Simulation summary

At the PET-MAD-S 1.6 (machine-learned potential) level, Ti2MoCN2 (P3m1) shows a unit cell volume (Z = 1) of 59.49 Å³.

According to RPBE+D3, Cd$_{2}$TeS (#115) has a unit-cell volume (4 atoms) of 120.1 Å³ and a volume per atom of 30.03 Å³.